{"formula": "ScInAlN3", "sg": "P3m1", "case": "neutral N interstitial, 48-atom cell", "xc": "r2SCANh", "calculated largest gap near EF [eV]": 1.597, "calculated energy of the lowest unoccupied state relative to the highest occupied state [eV]": 1.597, "net magnetic moment of the simulation cell (spin only) [μB]": 1, "highest spin magnetic moment among all atomic sites [μB]": 0.410}
{"formula": "ScAl5As5Se", "sg": "P1", "xc": "DFT (r2SCAN)", "cell volume per atom [A^3/atom]": 18.8}
{"formula": "monoclinic intermetallic V2Pd8Au", "sg": "C2/m, #12", "xc": "DFT (r2SCAN)", "d ln M/d ln V": 1.72, "B [GPa]": 176}
{"formula": "monoclinic Ca2Mn2Si2C", "sg": "C2/m, #12", "xc": "DFT (r2SCAN)", "cell volume per atom [A^3/atom]": 17.1}
{"formula": "tetragonal titanium platinum antimonide Ti3Pt4Sb4", "sg": "I-42m, #121", "case": "electrons", "xc": "r2SCAN + SOC", "remark": "The undoped crystal's own electrons and holes change the coefficient by 10 μV/K or more up to 10¹⁹ per cm³ at 900 K, and the second set's often at heavier doping and lower temperature too. Those values hang on the gap, and on giving electrons and holes the same relaxation time. HSE06 gives these bands a gap of 1.37 eV", "largest ratio of power factor to scattering time at 300 K with a thermopower of at least 100 μV/K in magnitude [×10¹⁰ W/(m K² s)]": 5.1}
{"formula": "Tb2Ni2Sn", "sg": "Immm", "xc": "DFT (r2SCAN)", "N(EF) [per eV per atom]": 0.63}
{"formula": "orthorhombic Ce2Cu2O2TeS", "sg": "Imma, #74", "xc": "DFT-PBEsol", "calculated energy band gap [eV]": 0.00}
{"formula": "cubic intermetallic Ca2Rh", "sg": "Fm-3m, #225", "xc": "DFT (r2SCAN)", "calculated energy band gap [eV]": 0.00}